Computed values

Crystal  Space group  Functional  Remark  Result
Ga2IrRhY2  Pmc21, orthorhombic  DFT (r2SCAN)  -  absorption cross section per unit volume of a small sphere in water from 400 to 700 nm 15 μm²/μm³; absorption cross section per unit volume of a small sphere in water from 700 to 1350 nm 6.0 μm²/μm³
Ba2LaC3O9F  P21/m, monoclinic  DFT (r2SCAN)  -  Frohlich coupling strength for holes 8.73; average energy of the polar longitudinal-optic modes 46 meV
Mn5Ru3  Cmmm  DFT (r2SCAN)  -  log-log slope of magnetic moment versus volume 0.90; bulk modulus 158 GPa
TiP2O6F2  P-3m1  r2SCAN+rVV10  -  lattice strain on going from bulk to free-standing monolayer -0.2 %; bulk layer spacing d 5.78 Å; shortest interlayer contact distance d_min 3.04 Å
Ir7Ge3Si  P-6m2, hexagonal  DFT-PBEsol  doubtful: it relaxed to a cell whose proportions differ from the given one's by over 8%; without LO-TO splitting  highest Γ-point phonon frequency 353 cm^-1
HfMg  R-3m, rhombohedral  DFT (r2SCAN)  -  unscreened plasma frequency 3.82 eV; rms electron group velocity at EF 4.94 ×10⁵ m/s; ρ0λ product 18.5 ×10⁻¹⁶ Ω m²; lowest free-carrier plasma energy 2.77 eV; max. plasma freq. 4.24 eV; ρλ product along the best axis 15.3 ×10⁻¹⁶ Ω m²
Mg4HfZn5  P4/mmm  DFT (r2SCAN)  -  density of states at the Fermi level with spin-orbit coupling 0.30 per eV per atom; binding energy per atom relative to free atoms (SOC included) 2.13 eV/atom
RhIn2Sn  Cmcm  DFT (r2SCAN)  -  number of 4d electrons per rhodium atom in filled states 8.5; centre of gravity of the occupied Rh 4d states with respect to the Fermi energy -2.60 eV; number of 5s electrons per indium atom in filled states 1.1; centre of gravity of the occupied In 5s states with respect to the Fermi energy -5.80 eV; number of 5p electrons per indium atom in filled states 2.0; centre of gravity of the occupied In 5p states with respect to the Fermi energy -3.80 eV